At the DFT-r2SCAN level, the scandium titanium indium nitride ScTi$_2$InN (P4/mmm) shows a heat of formation of -1.05 eV atom⁻¹. According to DFT-r2SCAN, the strontium bismuth fluoride SrBiF$_5$ (C2/c) has a heat of formation of -3.30 eV atom⁻¹. At the r2SCAN+U level, Ba3MnPu2O9 (P-3m1) shows a heat of formation of -3.12 eV atom⁻¹. According to DFT-r2SCAN, the gadolinium hafnium sulfide Gd$_2$HfS$_5$ (Pnma) has a heat of formation of -2.16 eV atom⁻¹. According to r2SCAN+rVV10, the cesium europium indium telluride CsEuInTe$_3$ (Cmcm) has a heat of formation of -1.24 eV atom⁻¹. At the r2SCAN+rVV10 level, Th$_3$SiS$_8$ (I$\bar{4}$2m) shows a heat of formation of -1.83 eV atom⁻¹. According to DFT-r2SCAN, the sodium calcium palladium oxide Na$_3$Ca$_2$PdO$_6$ (C2/m) has a heat of formation of -1.85 eV atom⁻¹. At the r2SCAN+U level, Mo$_{31}$O$_{45}$(SO$_3$) (R3) shows a heat of formation of -1.86 eV atom⁻¹.